Simulation summary

vacancy-ordered double perovskite rubidium hexabromotellurate(IV) was studied in BLYP, where its volume of the conventional unit cell equals 1507 Å³ and its number of atoms in the cell equals 36.